Calculated properties

At the r2SCAN level, La₄Pd₁₀In₂₁ intermetallic (C2/m, no. 12) shows a ΔE_f of -0.6 eV per atom. At the r2SCAN level, KEuMo2O8 (P-1) shows a ΔE_f of -2.5 eV per atom. According to PET-OMat-S (machine-learned potential), ScTiPd₂ intermetallic (P4/mmm, no. 123) has a ΔE_f of -0.7 eV per atom. According to r2SCAN, a substitutionally disordered alloy of Ag₀.₃₆₇Cu₀.₆₃₃AlO₂ (R-3m, no. 166) has a ΔE_f of -2.2 eV per atom. According to HSE06, Ti2Cu2GeSiSb2 (P-4m2) has a ΔE_f of -0.3 eV per atom. At the r2SCAN level, UCm₆O₁₂ (R-3, no. 148) shows a ΔE_f of -3.6 eV per atom. At the rVV10 level, NaSr4B3N6 (Im-3m) shows a ΔE_f of -1.2 eV per atom. According to r2SCAN, Pd₂Hg₅ intermetallic (P4/mbm, no. 127) has a ΔE_f of -0.1 eV per atom.